{"compound": "CrRh3Se4", "space_group": "P-43m", "method": "r2SCAN with spin–orbit coupling", "orbital moment μ_L of Rh for spins parallel to the c axis [μ_B]": 0.005, "orbital moment μ_L of Se for spins parallel to the c axis [μ_B]": 0.002, "orbital moment per Se atom (M ∥ a) [μ_B]": 0.002}
{"compound": "MnRh4In3", "space_group": "P4/mmm", "method": "r2SCAN with spin–orbit coupling", "orbital moment per Rh atom (M ∥ a) [μ_B]": 0.002}
{"compound": "Mo2CoNi", "space_group": "Pmm2", "method": "r2SCAN with spin–orbit coupling", "orbital moment per Co atom (M ∥ a) [μ_B]": 0.054, "orbital moment per Ni atom (M ∥ a) [μ_B]": 0.009, "m_orb(Co) for M ∥ b [μ_B]": 0.058, "m_orb(Ni) for M ∥ b [μ_B]": 0.004}
{"compound": "TiV", "space_group": "P4/nmm", "method": "r2SCAN with spin–orbit coupling", "orbital magnetic moment of titanium with spins along [110] [μ_B]": -0.009, "orbital magnetic moment of vanadium with spins along [110] [μ_B]": -0.019, "orbital moment μ_L of V for spins parallel to the c axis [μ_B]": -0.018}
{"compound": "WCoNi2", "space_group": "I-4m2", "method": "r2SCAN with spin–orbit coupling", "orbital moment μ_L of Co for spins parallel to the c axis [μ_B]": 0.058, "orbital moment per Co atom (M ∥ a) [μ_B]": 0.062}
{"compound": "FeVAsO6", "space_group": "P42nm", "method": "r2SCAN with spin–orbit coupling", "orbital moment μ_L of V for spins parallel to the c axis [μ_B]": -0.014, "orbital moment per V atom (M ∥ a) [μ_B]": -0.013}
{"compound": "V3CrCo12", "space_group": "P4/mmm", "method": "r2SCAN with spin–orbit coupling", "orbital moment per Cr atom (M ∥ a) [μ_B]": -0.004}
{"compound": "C18H24CuN6O6", "space_group": "P-1", "method": "r2SCAN with spin–orbit coupling", "orbital magnetic moment of copper with spins along [−0.78 1 −0.74] [μ_B]": 0.016, "orbital magnetic moment of copper with spins along [0.41 1 0.75] [μ_B]": 0.020}
{"compound": "HfCoNiZn", "space_group": "F-43m", "method": "r2SCAN with spin–orbit coupling", "orbital moment μ_L of Co for spins parallel to the c axis [μ_B]": 0.061, "orbital moment μ_L of Ni for spins parallel to the c axis [μ_B]": 0.032, "orbital moment per Co atom (M ∥ a) [μ_B]": 0.059, "orbital moment per Ni atom (M ∥ a) [μ_B]": 0.010}